Simulation summary

r2SCAN with HSE06 band edges gives Si substituting for Sb in kyawthuite (BiSbO4) (No. 15) (Δμ at the growth limit of lowest defect ΔH_f) a formation energy in the 0 charge state with the Fermi level at the valence band maximum of 3.32 eV and a formation energy in the -1 charge state with the Fermi level at the valence band maximum of 4.57 eV.